Simulation summary

r²SCAN predicts that orthorhombic YTaPt2Sn2 (Pmn2_1) has a dE_g/dP of 1.0 meV/GPa, a calculated band-gap deformation potential dE_g/d ln V of -0.13 eV, a calculated direct-gap volume deformation potential a_V of -0.60 eV and an incompressibility K of 133 GPa.

r2SCAN+rVV10 predicts that monoclinic Sr4RhCl3 (P2/c) has a Sr 4d partial density of states at the Fermi level per eV per Sr atom of 0.24, a Rh 4d partial density of states at the Fermi level per eV per Rh atom of 0.027 and a Cl 3p partial density of states at the Fermi level per eV per Cl atom of 0.020.

r2SCAN + spin-orbit coupling predicts that holes in cubic AlSb (F-43m) has a Seebeck coefficient S at room temperature and doping concentration 1e+18 cm⁻³ of 433 μV/K, a Seebeck coefficient S at room temperature and doping concentration 1e+19 cm⁻³ of 241 μV/K, a Seebeck coefficient S at room temperature and doping concentration 1e+20 cm⁻³ of 90 μV/K and a Seebeck coefficient S at room temperature and doping concentration 1e+21 cm⁻³ of 31 μV/K.

r²SCAN gives CaPdAs (P-6m2) a Ca 3d partial density of states at the Fermi level per eV per Ca atom of 0.21, a Pd 4d partial density of states at the Fermi level per eV per Pd atom of 0.33, an As 4s partial density of states at the Fermi level per eV per As atom of 0.020 and an As 4p partial density of states at the Fermi level per eV per As atom of 0.64.

PET-OMAD-S (machine-learned potential) gives trigonal NbTaSi2C4 (P3m1) (uniaxial strain ∥ [11-20]: -2.4%) an atomic volume of 12.1 Å^3/atom.

r²SCAN gives tetragonal Ni5Te4 (I4/m) a K_0 of 73 GPa.

HSE06 + spin-orbit coupling gives holes in C6H4AgN5 (P-1) a largest ratio of power factor to scattering time at room temperature of 9.1 ×10¹⁰ W/(m K² s), a largest ratio of power factor to scattering time at 600 K of 13 ×10¹⁰ W/(m K² s) and a largest ratio of power factor to scattering time at 900 K of 13 ×10¹⁰ W/(m K² s).

r²SCAN predicts that the (0001) surface of La7Pt3 (P63mc) (ending in La over 3 La and, on the other side, ending in 3 Pt over 3 La) has a mean specific surface energy of 0.90 J m-2 and a mean direction-averaged surface stress (tensile positive) of -0.2 N/m.

band alignment in G0W0 (on r2SCAN's bands) predicts that a (0001) slab of trigonal GaPHCl (P-3m1) has a surface ionization energy (G0W0) of 8.98 eV and a G0W0 electron affinity of the most stable surface of 5.33 eV.

a dielectric-dependent hybrid + spin-orbit coupling gives the β-(Al0.75Ga0.25)2O3/β-(Al0.25Ga0.75)2O3 heterojunction, (010) orientation, at the in-plane lattice constant of β-(Al0.75Ga0.25)2O3 (remark: this method failed a lab check: barrier for holes) a VBO (β-(Al0.75Ga0.25)2O3 − β-(Al0.25Ga0.75)2O3) of -0.240 eV.

r²SCAN predicts that monoclinic SrGa2O4 (P2_1) has an elastic stiffness C11 of 143 GPa, an elastic stiffness C12 of 69.1 GPa, an elastic stiffness C13 of 51.0 GPa, an elastic stiffness C22 of 121 GPa, an elastic stiffness C23 of 35.6 GPa and an elastic stiffness C33 of 103 GPa.

AMSET (r2SCAN's bands fitted to HSE06's, without spin-orbit coupling) predicts that orthorhombic KLiO (Cmce) (temperature: 300, bands: hse06, carriers: electrons, doping: 19) has a Seebeck coefficient calculated with AMSET at room temperature and an electron concentration of 10¹⁹ cm⁻³ of -177 μV/K, an n-type PF_max at room temperature calculated with AMSET of 2.5 μW/(cm K²), an n-type PF_max at room temperature (AMSET, best axis) of 3.0 μW/(cm K²), an n-type power factor anisotropy at room temperature (AMSET, best-axis peak over worst-axis value at the same doping) of 1.3 and a ZT at optimal n-type doping (T = 300 K, assumed κ_L) of 0.07.

r²SCAN gives rhombohedral Na6SbF12 (R-3) a N(E_F) with SOC of 0.74 per eV per atom.

r2SCAN + spin-orbit coupling gives triclinic C28H18N6 (P-1) a spin splitting of the valence band of 0.00 meV, a valence-band spin-splitting constant of 0.00 eV Å, a SOC-induced conduction-band spin splitting of 0.00 meV and a coefficient α of the linear-in-k spin splitting in the conduction band of 0.00 eV Å.

r2SCAN+rVV10 predicts that monoclinic Y4GaGeTe2 (P2/m) has an Y–Ge nearest-neighbor distance of 2.90 Å, an Y–Ga nearest-neighbor distance of 2.92 Å and an Y–Te nearest-neighbor distance of 3.10 Å.

r2SCAN+rVV10 gives triclinic C6H16N2O7P2Zn (P-1) a mean net atomic charge of N from Bader analysis of -1.10 e, a mean net atomic charge of H from Bader analysis of 0.22 e, a mean net atomic charge of Zn from Bader analysis of 1.40 e, a mean net atomic charge of C from Bader analysis of 0.05 e, a mean net atomic charge of P from Bader analysis of 3.69 e and a mean net atomic charge of O from Bader analysis of -1.49 e.

r2SCAN+U predicts that monoclinic K2LaPu3O12 (C2/m) has an absolute value of the nuclear quadrupole coupling constant of lanthanum of 83.8 MHz and a highest NQR transition frequency for La of 17.8 MHz.

r2SCAN+U predicts that tetragonal Sr3Fe2RhO9 (P4/mmm) has a Fe–O nearest-neighbor distance of 1.93 Å, a Rh–O nearest-neighbor distance of 1.94 Å and a Sr–O nearest-neighbor distance of 2.68 Å.

r²SCAN predicts that orthorhombic SrRh (Cmcm) has a Rh 4d orbital occupancy per atom of 8.6 and an occupied Rh 4d band center relative to the Fermi level of -2.15 eV.

r2SCAN+rVV10 predicts that K3Hg4F12 (Im-3) has an atomic volume of 17.7 Å^3/atom.

r2SCAN+U predicts that trigonal AcNiReO6 (P312) has a V_zz(Re) of 0.50 ×10²¹ V/m², a quadrupole asymmetry parameter for rhenium of 0.00, an absolute value of the nuclear quadrupole coupling constant of rhenium of 23.5 MHz, a highest NQR transition frequency for Re of 7.05 MHz, a V_zz(O) of 2.11 ×10²¹ V/m² and a quadrupole asymmetry parameter for oxygen of 0.25.

r²SCAN gives cubic FeNiSb6 (Pn-3) a ΔE_f of -0.08 eV per atom.

r2SCAN+rVV10 predicts that monoclinic CaLa5S6 (C2/m) has a λ at the reflectance dip of 540 nm and a reflectance at the dip of 14 %.

r2SCAN+rVV10 predicts that monoclinic PtIn2I8 (C2/m) has a formation energy relative to the convex hull of 55 meV/atom, a cohesion energy of 2.54 eV per atom, a ρ_calc of 5.22 g/cc and a formation enthalpy with spin-orbit coupling of -0.423 eV per atom.

PBEsol predicts that CoAgInBi (Pmn21) has a density of states within about 0.2 eV of the Fermi energy of 0.568 states/eV per atom.

r²SCAN predicts that rhombohedral Ba4PtO6 (R-3c) has a ρ_calc of 7.25 g/cc, an energy above the convex hull of competing phases of -27 meV/atom and a cohesion energy of 5.17 eV per atom.

r2SCAN+U predicts that monoclinic KMnF4 (P2_1/c) has a V_zz(K) of 1.55 ×10²¹ V/m², a quadrupole asymmetry parameter for potassium of 0.65, an absolute value of the nuclear quadrupole coupling constant of potassium of 2.27 MHz and a highest NQR transition frequency for K of 1.21 MHz.

LDA predicts that Cd2SnS2Te (P-3m1) (on the lattice of Pb2SnS2Te) has a density of states within about 0.2 eV of the Fermi energy of 0.169 states/eV per atom.

HSE06 gives KCuNiSe3 (P21/m) a largest magnitude of the magnetisation integrated over one Ni-centred atomic sphere of 0.91 μB, a largest magnitude of the magnetisation integrated over one Se-centred atomic sphere of 0.15 μB and a largest magnitude of the magnetisation integrated over one Cu-centred atomic sphere of 0.11 μB.

HSE06 gives triclinic CsTaH2Cl8 (P-1) a calculated lowest direct bandgap of 4.02 eV, a calculated E_g (with SOC) of 3.91 eV and a calculated minimum vertical band gap in the presence of SOC of 3.96 eV.

r²SCAN predicts that a neutral Au-on-Ca antisite in Ca2AuCuP2 (P-6m2) (24-atom cell) has a mean outward NN displacement Δr around the defect of 0.027 Å and a largest atomic shift in the host crystal of 0.231 Å.

MACE-MPA-0 (machine-learned potential) predicts that trigonal Cs2Mg2Si2O7 (P-31m) has an atomic volume of 13.2 Å^3/atom.